DFT results

Sr2CoPdAs4 [Amm2]
functional: r2SCAN
n(As 4p) per atom summed over filled states: 3.9
As 4p-band center vs. EF (occupied states): -3.35 eV

Ni2AsSe2, nanosheet, bilayer, parallel stacking, Se over As
functional: r2SCAN
work function φ: 5.37 eV

Mo0.25W0.75S2 on PtSTe
functional: r2SCAN+rVV10 with HSE06 band edges
remark: this method failed a lab check: barrier for holes
valence band offset of PtSTe with respect to Mo0.25W0.75S2: 0.924 eV

KSrMoF6 [P-31c]
functional: HSE06
calculated smallest direct gap: 4.33 eV

rock-salt YS [Fm-3m], selenium atom occupying a sulfur lattice site (Se_S), with 25% selenium
functional: r2SCAN
cell parameter a: 5.586 angstrom
average nearest-neighbor distance at the 6-coordinate dopant site: 2.793 angstrom
volume change per atom: 3.448 %

CsGdCdSe3 [Cmcm]
functional: r2SCAN+rVV10
m*_DOS (electrons): 21 mₑ
effective density of states in the conduction band at 300 K: 2.4e+21 per cm³
energy separation to the next conduction band of the same spin: 0.00 eV
effective mass of a hole (m*h): 0.94 mₑ
density of states effective mass of holes: 1.4 mₑ
Nv at 300 K: 3.9e+19 per cm³

CaFePN [P4/nmm]
functional: r2SCAN+SOC
N(E) within ~0.4 eV of EF: 0.343 states/eV per atom

ScAgTiS4 [Imma]
functional: LDA
remark: doubtful: it includes the strain energy of another functional's geometry
formation energy: -1.39 eV per atom

ZrSiO4(100)/Ba2NF(0001) heterointerface
functional: r2SCAN+rVV10 with HSE06 band edges
valence band offset of ZrSiO4 with respect to Ba2NF: -4.82 eV
conduction band offset of ZrSiO4 with respect to Ba2NF: -0.17 eV

TiGeWO6 [Cmmm]
functional: HSE06, on the structure from r2SCAN
high-frequency dielectric constant ε∞: 8.08

In2Al4P3As3 [P3m1]
functional: HSE06
calculated band gap Eg: 1.37 eV

In2O3 [Pbcn], interstitial H
functional: HSE06
E(+1/0) - E_VBM: 2.46 eV
E_CBM - E(+1/0): 0.01 eV

NaZr2BiTe2 [R-3m]
functional: TPSS
remark: doubtful: it includes the strain energy of another functional's geometry
formation energy: -0.72 eV per atom

La6TeO12 [R-3], temperature: 600 K
functional: r2SCAN
third-order force as a percentage of the second-order force for classical thermal displacements: 21
percentage contribution of four-phonon processes to the scattering of heat-carrying phonons: 9
percent of lattice heat conduction due to interband phonon tunneling: 21

Mg2CdZn2S5 [I-4m2]
functional: r2SCAN
hole effective mass in the ab plane: 1.3 mₑ
mh* (∥ c): 1.8 mₑ

Ni3Co2 [Cmmm], on the lattice of Rh3Co2
functional: PBEsol+DMFT
largest long-lived d-shell local moment in the paramagnetic state: 1.304 Bohr magnetons
max. d-shell μ_inst: 1.786 Bohr magnetons
mass enhancement factor: 3.296

Ag2Cr2SbS6 [C2/m]
functional: r2SCAN
percentage change in lattice constant a for a volume change of 1%: 0.30
percent change in lattice parameter b per 1% change in volume: 0.39
axial strain εc (%) at a volume strain of 1%: 0.81

YAM (Y4Al2O9), magnesium atom occupying an aluminum lattice site (Mg_Al), Wyckoff 4e, x = 0.09, y = 0.68, z = 0.38
functional: r2SCAN with HSE06 band edges
no. of unpaired electrons for defect charge +1: 0.00
no. of unpaired electrons for defect charge 0: 1
no. of unpaired electrons for defect charge -1: 0.00

Y6Se5 [C2/m]
functional: r2SCAN+rVV10
volume-normalized absorption cross section of a small nanosphere in water (400–700 nm): 43 μm²/μm³
volume-normalized absorption cross section of a small nanosphere in water (700–1350 nm): 5.8 μm²/μm³

Zr2TaMn [P4mm]
functional: r2SCAN
real dielectric function ε1(633 nm): -0.07
absorptive part ε2 of the complex permittivity for 633 nm light: 27

TaC(100)/Pt(100) junction
functional: r2SCAN+rVV10
work of separation: 3.57 J/m^2
shortest interfacial contact distance: 2.18 angstrom
contact potential Vc: -2.18 eV

C16H15N3O2 [Cc]
functional: r2SCAN with spin–orbit coupling
valence-band spin splitting Δv: 0.00 meV
spin splitting of the conduction band: 0.00 meV

Li3YS3 [R-3]
functional: r2SCAN+rVV10
D_calc: 2.56 g/cm3
decomposition energy (negative if stable): 27 meV/atom
crystal binding energy relative to isolated atoms: 4.47 eV per atom

Ca2PtSi2 [P4/mbm]
functional: r2SCAN
real dielectric function ε1(633 nm): 7.4
absorptive part ε2 of the complex permittivity for 633 nm light: 12